Simulation summary

Q: What does PBEsol give for P$_4$Se$_3$O$_4$ (Amm2)?
A: The unit cell volume is 415.3 Å³ and the number of atoms in the cell is 22.

Task: estimate the BLYP+D3(BJ) result for Ga2SeS (P2/m).
Answer: unit cell volume 184.6 Å³ and number of atoms in the cell 8